DFT results

| compound | symmetry | theory | result |
|---|---|---|---|
| Bi4Ru2O11 | P-1 | DFT (r2SCAN) | avg. on-site spring constant k of Bi 173 N/m; avg. on-site spring constant k of Ru 481 N/m; avg. on-site spring constant k of O 163 N/m |
| SnZnAg₂S₄ | I4̄ | DFT (r2SCAN) | avg. on-site spring constant k of Ag 44 N/m; avg. on-site spring constant k of Zn 102 N/m; avg. on-site spring constant k of Sn 219 N/m; avg. on-site spring constant k of S 132 N/m |
| K2AgSb | Cmcm | r²SCAN+rVV10 | avg. on-site spring constant k of K 25 N/m; avg. on-site spring constant k of Ag 61 N/m; avg. on-site spring constant k of Sb 85 N/m |
| MnAlCr2Se6 | R3 | DFT (r2SCAN) | avg. on-site spring constant k of Mn 108 N/m; avg. on-site spring constant k of Al 91 N/m; avg. on-site spring constant k of Cr 142 N/m; avg. on-site spring constant k of Se 114 N/m |
| BaSe | Pm3̄m | r²SCAN+rVV10 | avg. on-site spring constant k of Ba 50 N/m; avg. on-site spring constant k of Se 59 N/m |
| KPO₃NH₃ | P2₁/c | DFT (r2SCAN) | avg. on-site spring constant k of K 44 N/m; avg. on-site spring constant k of P 1024 N/m; avg. on-site spring constant k of O 337 N/m; avg. on-site spring constant k of N 836 N/m; avg. on-site spring constant k of H 234 N/m |
| CuEuSb | P6₃/mmc | DFT (r2SCAN) | avg. on-site spring constant k of Eu 64 N/m; avg. on-site spring constant k of Cu 71 N/m; avg. on-site spring constant k of Sb 119 N/m |
| NaBS₂O₈ | P2/c | DFT (r2SCAN) | avg. on-site spring constant k of Na 38 N/m; avg. on-site spring constant k of B 482 N/m; avg. on-site spring constant k of S 1295 N/m; avg. on-site spring constant k of O 421 N/m |
| CuScSi | P6̄2m | DFT (r2SCAN) | avg. on-site spring constant k of Sc 146 N/m; avg. on-site spring constant k of Cu 87 N/m; avg. on-site spring constant k of Si 158 N/m |
| magnesite (MgCO₃) | - | DFT (r2SCAN) | avg. on-site spring constant k of Mg 153 N/m; avg. on-site spring constant k of C 937 N/m; avg. on-site spring constant k of O 422 N/m |
| Be2Sn2As3P | C2 | DFT (r2SCAN) | avg. on-site spring constant k of Be 120 N/m; avg. on-site spring constant k of Sn 182 N/m; avg. on-site spring constant k of As 165 N/m; avg. on-site spring constant k of P 175 N/m |
| ULa₃O₆Cl₃ | P6₃/m | DFT (r2SCAN) | avg. on-site spring constant k of La 147 N/m; avg. on-site spring constant k of U 565 N/m; avg. on-site spring constant k of O 156 N/m; avg. on-site spring constant k of Cl 59 N/m |
| SnGa₂SrO₆ | R3̄ | DFT (r2SCAN) | avg. on-site spring constant k of Sr 109 N/m; avg. on-site spring constant k of Ga 279 N/m; avg. on-site spring constant k of Sn 455 N/m; avg. on-site spring constant k of O 210 N/m |
| GdBiO4 | P21/c | DFT (r2SCAN) | avg. on-site spring constant k of Gd 197 N/m; avg. on-site spring constant k of Bi 432 N/m; avg. on-site spring constant k of O 171 N/m |
| olivine-type Mg₂SiSe₄ | - | DFT (r2SCAN) | avg. on-site spring constant k of Mg 67 N/m; avg. on-site spring constant k of Si 248 N/m; avg. on-site spring constant k of Se 125 N/m |
| GaAgO₂ | I4̄2d | DFT (r2SCAN) | avg. on-site spring constant k of Ag 48 N/m; avg. on-site spring constant k of Ga 357 N/m; avg. on-site spring constant k of O 225 N/m |
| sarcopside Fe₃P₂O₈ | - | r²SCAN+U | avg. on-site spring constant k of Fe 156 N/m; avg. on-site spring constant k of P 985 N/m; avg. on-site spring constant k of O 330 N/m |
| IrTaSi | F4̄3m | DFT (r2SCAN) | avg. on-site spring constant k of Ta 323 N/m; avg. on-site spring constant k of Ir 313 N/m; avg. on-site spring constant k of Si 159 N/m |
| ZrVO4F | C2/m | DFT (r2SCAN) | avg. on-site spring constant k of Zr 315 N/m; avg. on-site spring constant k of V 809 N/m; avg. on-site spring constant k of O 254 N/m; avg. on-site spring constant k of F 119 N/m |
| ZnRb₂Cs₂As₂ | R3̄m | r²SCAN+rVV10 | avg. on-site spring constant k of Cs 24 N/m; avg. on-site spring constant k of Rb 22 N/m; avg. on-site spring constant k of Zn 121 N/m; avg. on-site spring constant k of As 81 N/m |
| LaTeCl | P4/nmm | r²SCAN+rVV10 | avg. on-site spring constant k of La 95 N/m; avg. on-site spring constant k of Te 77 N/m; avg. on-site spring constant k of Cl 75 N/m |
| Mg2TaMoO6 | R3 | r²SCAN+U | avg. on-site spring constant k of Mg 161 N/m; avg. on-site spring constant k of Ta 500 N/m; avg. on-site spring constant k of Mo 369 N/m; avg. on-site spring constant k of O 219 N/m |
| Bi₂Ag₄O₅ | Pnna | DFT (r2SCAN) | avg. on-site spring constant k of Ag 114 N/m; avg. on-site spring constant k of Bi 230 N/m; avg. on-site spring constant k of O 151 N/m |
| Sc2S3 | Pnma | DFT (r2SCAN) | avg. on-site spring constant k of Sc 125 N/m; avg. on-site spring constant k of S 119 N/m |
| MgCd4O5 | I4/m | DFT (r2SCAN) | avg. on-site spring constant k of Mg 109 N/m; avg. on-site spring constant k of Cd 144 N/m; avg. on-site spring constant k of O 120 N/m |
| Ga₂SrB₂O₇ | Cmcm | DFT (r2SCAN) | avg. on-site spring constant k of Sr 97 N/m; avg. on-site spring constant k of Ga 371 N/m; avg. on-site spring constant k of B 650 N/m; avg. on-site spring constant k of O 344 N/m |
| C₁₀H₈CoN₆O₄S₂ | P1̄ | r²SCAN+rVV10 | avg. on-site spring constant k of Co 177 N/m; avg. on-site spring constant k of C 812 N/m; avg. on-site spring constant k of O 314 N/m; avg. on-site spring constant k of N 743 N/m; avg. on-site spring constant k of H 230 N/m; avg. on-site spring constant k of S 227 N/m |
| CuN₂H₆Br | C2/c | r²SCAN+rVV10 | avg. on-site spring constant k of Cu 176 N/m; avg. on-site spring constant k of N 815 N/m; avg. on-site spring constant k of H 258 N/m; avg. on-site spring constant k of Br 32 N/m |
| 8H hexagonal perovskite TaCrBa₂O₆ | - | r²SCAN+U | avg. on-site spring constant k of Ba 114 N/m; avg. on-site spring constant k of Cr 350 N/m; avg. on-site spring constant k of Ta 485 N/m; avg. on-site spring constant k of O 192 N/m |
| RhGaF₆ | R3̄ | DFT (r2SCAN) | avg. on-site spring constant k of Ga 341 N/m; avg. on-site spring constant k of Rh 578 N/m; avg. on-site spring constant k of F 166 N/m |
| NbTaMgO₆ | P2₁2₁2 | DFT (r2SCAN) | avg. on-site spring constant k of Mg 144 N/m; avg. on-site spring constant k of Ta 567 N/m; avg. on-site spring constant k of Nb 540 N/m; avg. on-site spring constant k of O 244 N/m |
| 6H-CdI₂ | P3m1 | r²SCAN+rVV10 | avg. on-site spring constant k of Cd 55 N/m; avg. on-site spring constant k of I 53 N/m |